Calculated properties

At the HSE level, orthorhombic LiAlP₄O₁₂ [#60] shows a theoretical smallest direct gap of 7.91 eV and a theoretical band gap in the presence of spin-orbit coupling of 7.91 eV.